At the r²SCAN+rVV10 level, Ba1 Bi1 Pd2 [Pmmn] shows a partial DOS of Ba 5d states at E<sub>F</sub> per eV and Ba atom of 0.41, a partial DOS of Pd 4d states at E<sub>F</sub> per eV and Pd atom of 0.30, a partial DOS of Bi 6s states at E<sub>F</sub> per eV and Bi atom of 0.026 and a partial DOS of Bi 6p states at E<sub>F</sub> per eV and Bi atom of 0.56.

At the DFT-r2SCAN level, Ag1 F4 Li1 Mg1 [Imma] shows a convex hull distance ΔE<sub>hull</sub> of 82 meV atom⁻¹, a cohesive energy per atom of 4.19 eV per atom and a crystallographic density D<sub>x</sub> of 4.08 g/cm3.

At the r²SCAN+rVV10 level, La6 Sb2 Se3 Te1 [C2/m] shows an occupied Sb 5p band center relative to the Fermi level of -2.40 eV, a Te 5s electron count per atom (filled states) of 1.6, an occupied Te 5s band center relative to the Fermi level of -12.12 eV, a Te 5p electron count per atom (filled states) of 4.4, an occupied Te 5p band center relative to the Fermi level of -3.84 eV and a Se 4p electron count per atom (filled states) of 4.5.

According to r²SCAN+rVV10, P4/mbm V3B2(110) on Pnma NdRhO3(001) (remark: this method failed a lab check: work of separation) has an ideal work of separation of 5.60 J/m2.